DFT results

r²SCAN+rVV10 run on ZrTeSeS [P2₁/m, No. 11] finished: energy above the convex hull = 53 meV per atom, cohesive energy E_c = 4.77 eV per atom, density of states at the Fermi level = 0.06 per eV per atom, unrenormalized Sommerfeld coefficient γ_0 = 0.52 mJ/(mol K²), density ρ = 5.58 g/cm^3, E_form (SOC) = -1.207 eV per atom
r²SCAN run on Cu₂Ni₂Co [P3̄m1, No. 164] finished: energy above the convex hull = 36 meV per atom, cohesive energy E_c = 4.34 eV per atom, density of states at the Fermi level = 0.75 per eV per atom, unrenormalized Sommerfeld coefficient γ_0 = 8.80 mJ/(mol K²), density ρ = 9.24 g/cm^3
r²SCAN run on Zn₃AuNi₂Zr₂Hf [Amm2, No. 38] finished: energy above the convex hull = 5 meV per atom, cohesive energy E_c = 4.35 eV per atom, density of states at the Fermi level = 0.56 per eV per atom, unrenormalized Sommerfeld coefficient γ_0 = 11.88 mJ/(mol K²), density ρ = 9.91 g/cm^3, E_form (SOC) = -0.480 eV per atom
r²SCAN run on LaCo6Zn6 [Immm] finished: energy above the convex hull = 66 meV per atom, cohesive energy E_c = 3.28 eV per atom, density of states at the Fermi level = 0.36 per eV per atom, unrenormalized Sommerfeld coefficient γ_0 = 11.0 mJ/(mol K²), density ρ = 8.08 g/cm^3
r²SCAN run on InIrMg₃ [P2₁/m, No. 11] finished: energy above the convex hull = 37 meV per atom, cohesive energy E_c = 3.22 eV per atom, density of states at the Fermi level = 0.37 per eV per atom, unrenormalized Sommerfeld coefficient γ_0 = 4.40 mJ/(mol K²), density ρ = 6.87 g/cm^3, E_form (SOC) = -0.278 eV per atom
r²SCAN run on Sc3PbC [Pm-3m] finished: energy above the convex hull = 0.0 meV per atom, cohesive energy E_c = 5.32 eV per atom, density of states at the Fermi level = 0.51 per eV per atom, unrenormalized Sommerfeld coefficient γ_0 = 6.05 mJ/(mol K²), density ρ = 6.26 g/cm^3, E_form (SOC) = -0.818 eV per atom
r²SCAN run on La2Ir4AuSb3 [P-4m2] finished: energy above the convex hull = 64 meV per atom, cohesive energy E_c = 5.40 eV per atom, density of states at the Fermi level = 0.31 per eV per atom, unrenormalized Sommerfeld coefficient γ_0 = 7.4 mJ/(mol K²), density ρ = 12.49 g/cm^3, E_form (SOC) = -0.645 eV per atom
r²SCAN run on Sn₂NiY [Pnma, No. 62] finished: energy above the convex hull = 0.0 meV per atom, cohesive energy E_c = 4.42 eV per atom, density of states at the Fermi level = 0.33 per eV per atom, unrenormalized Sommerfeld coefficient γ_0 = 3.12 mJ/(mol K²), density ρ = 7.39 g/cm^3, E_form (SOC) = -0.600 eV per atom